Computed values

Crystal	Space group	Method	Plasma frequency [eV]	Rms Fermi velocity [×10⁵ m/s]	Resistivity times mean free path [×10⁻¹⁶ Ω m²]	Lowest plasma frequency [eV]	Highest plasma frequency [eV]	Resistivity times mean free path along best axis [×10⁻¹⁶ Ω m²]
Ba2MnPt4Ga3	#115	r2SCAN	3.68	5.15	20.0	3.01	3.97	17.5
CoPt2Sn4	#166	r2SCAN	3.82	5.98	21.8	2.24	4.40	16.8
Li2Ta3N5	#12	r2SCAN	3.65	5.86	23.3	2.55	4.95	14.6
Mn2TiSi	#123	r2SCAN	4.14	3.61	11.6	3.29	5.46	8.45
CrRuIr2	#123	r2SCAN	6.96	6.01	6.53	6.88	7.00	6.42
SrNi4Sn6	#121	r2SCAN	3.75	4.51	17.0	3.46	3.88	16.0
Ti8Co3Al4	#115	r2SCAN	1.80	1.73	29.1	1.06	2.07	22.4
Sr2Ir4SbAs3	#115	r2SCAN	3.63	4.87	18.9	2.10	4.20	14.3
Ni4Ge3Te	#25	r2SCAN	5.17	4.79	10.4	4.52	6.00	7.83
TiTaGe2As2	#99	r2SCAN	3.47	5.85	25.1	1.79	4.06	18.9
Sc3MgCu4	#166	r2SCAN	4.36	4.85	13.5	4.17	4.46	12.6
Zr2Pd3Si4	#64	r2SCAN	3.04	3.85	22.4	2.36	3.48	16.6
TmCu2Ge2	#139	r2SCAN	4.73	8.47	19.4	4.25	4.96	18.9
In7GaBi2	#15	r2SCAN+rVV10	4.10	6.57	21.0	3.84	4.52	18.4
Ag3Au4Ga	#139	r2SCAN	6.91	11.1	12.0	5.87	7.38	10.5
Cu3Si2	#166	r2SCAN	6.95	9.44	10.3	4.99	7.75	8.67